Simulation summary

We ran r²SCAN on monoclinic cerium hafnium oxide Ce5Hf2O12 in C2/m, monoclinic and found that its conventional cell volume is 575.3 Å³, its number of formula units Z is 2 and its volume per atom is 15.14 Å³.

When Sc2IrO5 in Cc is calculated with HSE06, the unit cell volume is 1099 Å³ and the number of atoms in the cell is 96.

When triclinic BaSiTe3 in P-1, triclinic is calculated with r²SCAN, the unit cell volume is 375.8 Å³ and the number of formula units Z is 2.

We ran r2SCAN+rVV10 on monoclinic C18H18O in P21, monoclinic and found that its conventional cell volume is 668.2 Å³ and its number of formula units Z is 2.

When hexagonal barium platinum oxide BaPtO3 in P63/mmc, hexagonal is calculated with vdW-DF3-opt2, the volume of the conventional unit cell (10 atoms) is 151.8 Å³ and the volume per atom is 15.18 Å³.

We ran LDA on trigonal yttrium scandium gallium nitride YSc4GaN6 in P-3m1, trigonal and found that its volume of the conventional unit cell is 132.6 Å³ and its number of formula units Z is 1.

We ran SOGGA on La2Ni3ZnSb4 in P-4m2 and found that its cell volume V (10 atoms) is 201.0 Å³.

When monoclinic Hf3Se5Te3Zr in Pm, monoclinic is calculated with r2SCAN+rVV10, the cell volume V is 331.1 Å³, the number of atoms in the cell is 12 and the volume per atom is 27.59 Å³.